AsPSr2Zn in Cmc21, orthorhombic; r2SCAN+rVV10 shifted to the HSE06 gap; RI (long-wavelength limit): 2.94; ion-clamped dielectric constant: 8.64; n at 589 nm: 3.46; long-wavelength birefringence: 0.057; Δn at 589 nm: 0.096; E_onset (direct absorption, α = 1/μm): 1.57 eV
CsTl2TaO4 in Imm2; DFT-r2SCAN; E_f: -1.99 eV per atom
Bi2CdSr in I4/mmm, tetragonal; r2SCAN+rVV10; density of states at the Fermi energy: 0.19 per eV per atom
Zr2NbB6 in P6/mmm; DFT-r2SCAN; reflectivity (450 nm): 49 %; reflectivity (550 nm): 50 %; reflectivity (633 nm): 49 %; reflectivity (650 nm): 49 %
C5H6N4O in P21, monoclinic; r2SCAN+rVV10; 2p orbital population per C atom (occupied states): 2.3; centre of gravity of the occupied C 2p states with respect to the top of the valence band: -5.72 eV; 1s orbital population per H atom (occupied states): 0.5; centre of gravity of the occupied H 1s states with respect to the top of the valence band: -6.93 eV; 2p orbital population per O atom (occupied states): 4.5; centre of gravity of the occupied O 2p states with respect to the top of the valence band: -4.58 eV
Ga3RuSc2 in R-3m, rhombohedral; DFT-r2SCAN; reflectivity (450 nm): 45 %; reflectivity (550 nm): 47 %; reflectivity (633 nm): 50 %; reflectivity (650 nm): 51 %
Ag2O7SrTa2 in Immm, orthorhombic; DFT-HSE06; calculated band gap: 2.64 eV
MnVF5·2H2O in Imma, orthorhombic; r2SCAN+U; rms displacement u_rms of O along [100] at T = 298 K: 0.135 Å; rms displacement of O along the b axis at 298 K: 0.220 Å; root-mean-square displacement of oxygen along the c axis at 298 K: 0.122 Å; rms displacement u_rms of H along [100] at T = 298 K: 0.173 Å; rms displacement of H along the b axis at 298 K: 0.236 Å; root-mean-square displacement of hydrogen along the c axis at 298 K: 0.179 Å
Ra2YbB6O12 in R-3; DFT-r2SCAN; density of states at the Fermi energy: 0.15 per eV per atom
N2TiY in P63/mmc, hexagonal; DFT-r2SCAN; maximum local magnetic moment: 0.34 Bohr magnetons; saturation magnetization: 0.00 T; magnitude of the spin polarisation P at the Fermi energy: 0.00 %; energy of the lowest non-ferromagnetic order relative to the ferromagnetic state: -4 meV per magnetic atom
C2CaFeMn in I-4m2, tetragonal; DFT-r2SCAN; density of states at the Fermi energy: 0.44 per eV per atom
Cr2NaO8Y in I-4m2, tetragonal; r2SCAN shifted to the HSE06 gap; E_onset (direct absorption, α = 1/μm): 3.67 eV; calculated onset energy in excess of the band gap Eg: 0.16 eV; E_onset (direct absorption, α = 10/μm): 4.11 eV; absorption coefficient at 589 nm from direct transitions: 0.00 per μm; η_max of an ideal 0.5 μm thick solar cell (direct transitions only): 0.6 %
Fm-3m HoAs(100) on Fm-3m TiC(100); r2SCAN+rVV10; ideal work of separation: 1.09 J m⁻²; d_min (film–substrate): 2.02 Å; V_CPD: -0.493 eV
LiNb3O8 in Cmcm, orthorhombic, Li on the Nb site (Li_Nb), 4c site (0, 0.26, 0.25); r2SCAN with HSE06 band edges; transition level ε(0/-1) measured from the VBM: 2.32 eV; transition level ε(0/-1) measured down from the CBM: 1.83 eV
O5S2Sm2Ti2 in I4/mmm, tetragonal, O vacancy (V_O), at (0, 0.5, 0.1), Wyckoff 8g, synthesis conditions most conducive to this defect; r2SCAN with HSE06 band edges (remark: further charges may be stable); E_f(q = +2, EF = E_VBM): -1.75 eV; E_f(q = 0, EF = E_VBM): 1.43 eV
Eu2Li2Te2HF in P-4m2, 1 + 1 superlattice; DFT-r2SCAN; volume: 21.3 Å^3/atom
Al3AsInSb3 in Cm, monoclinic, at p = 3 GPa; DFT-r2SCAN; lowest zone-centre optic mode frequency (negative when imaginary): 37.16 cm-1
Ta3Cu5 in P4/mmm, +2.4% biaxial strain in the (001) plane, other dimensions held; MACE-MPA-0 (machine-learned potential); strain energy: 16.07 meV per atom; avg. in-plane stress (+ = tension): 7.131 GPa
GeMn2S4 in Pnma, orthorhombic; DFT-r2SCAN; me* (DOS): 2.5 m₀; effective density of states in the conduction band at 300 K: 9.8e+19 cm^-3; energy separation to the next conduction band of the same spin: 0.10 eV; hole effective mass mh*: 1.1 m₀; hole density-of-states effective mass: 1.9 m₀; VB effective density of states at 300 K: 6.7e+19 cm^-3
Cs3Pb2(CO3)3I in C2/m; DFT-r2SCAN; energy above the hull (EAH): 0.0 meV per atom; cohesive energy of the solid: 4.87 eV per atom; crystal density: 4.67 g/cm³; ΔEf with SOC: -1.655 eV per atom
La2RhY in Cmcm, orthorhombic; DFT-r2SCAN; rhodium electric field gradient (Vzz): 8.42 ×10²¹ V/m²; EFG asymmetry parameter η at the Rh site: 0.61
BrIrLa in P-3m1, trigonal; r2SCAN+rVV10; real part of the dielectric function at 633 nm: 7.1; imaginary part of the dielectric constant at a wavelength of 633 nm: 8.5
Au6NiZn5 in Immm, orthorhombic; DFT-r2SCAN; intraband plasma frequency: 7.00 eV; square root of the mean-square Fermi velocity: 9.29 ×10⁵ m/s; ρ·λ: 9.87 ×10⁻¹⁶ Ω m²; plasma frequency along the direction where it is lowest: 6.67 eV; largest principal value of ωp: 7.32 eV; ρλ along the most favorable axis: 9.06 ×10⁻¹⁶ Ω m²
chalcopyrite As2CdSn, Al-for-Sn substitution (Al_Sn); r2SCAN+rVV10 with HSE06 band edges; transition level ε(0/-1) measured from the VBM: 0.02 eV; transition level ε(0/-1) measured down from the CBM: 0.25 eV
Co6Ge6Mg in P6/mmm, hexagonal; DFT-r2SCAN; 3d orbital population per Co atom (occupied states): 8.0; mean energy of the filled cobalt 3d states measured from the Fermi level: -1.79 eV; 4s orbital population per Ge atom (occupied states): 1.5; mean energy of the filled germanium 4s states measured from the Fermi level: -9.29 eV; 4p orbital population per Ge atom (occupied states): 3.0; mean energy of the filled germanium 4p states measured from the Fermi level: -4.25 eV
Mg2ZrN2 in P-3m1; DFT-r2SCAN; lowest zone-centre optic mode frequency (negative when imaginary): 166.6 cm-1
La3IrPd in C2/m; DFT-r2SCAN; real part of the dielectric function at 633 nm: -1.1; imaginary part of the dielectric constant at a wavelength of 633 nm: 13
GeO4Zr in Cmmm, orthorhombic, (010) biaxial strain, ε = -0.75%; DFT-r2SCAN; length of lattice vector a: 6.480 Å; b: 6.692 Å; length of lattice vector c: 3.043 Å; crystal density: 5.734 g/cm³; mean nearest-neighbour distance: 1.925 Å; min. O–1NN distance: 1.864 Å
F6InTl in Pmn21, orthorhombic; DFT-r2SCAN; r2SCAN electronic dielectric constant: 3.03
Al3GeNa4 in Pmm2, orthorhombic; DFT-PBEsol; crystal density: 2.274 g/cm³; mean nearest-neighbour distance: 2.896 Å; length of lattice vector c: 12.34 Å; average nearest-neighbor distance at the 2-coordinate Al site: 2.658 Å
RuCo2Ni in Pmm2; DFT-PBEsol; length of lattice vector a: 2.514 Å; b: 4.050 Å; length of lattice vector c: 4.399 Å
AsNaSr in P-62m, hexagonal, at T = 300 K; r2SCAN+rVV10; frequency at which the normalised accumulated lattice thermal conductivity reaches 50%: 57 cm-1; frequency at which the normalised accumulated lattice thermal conductivity reaches 90%: 116 cm-1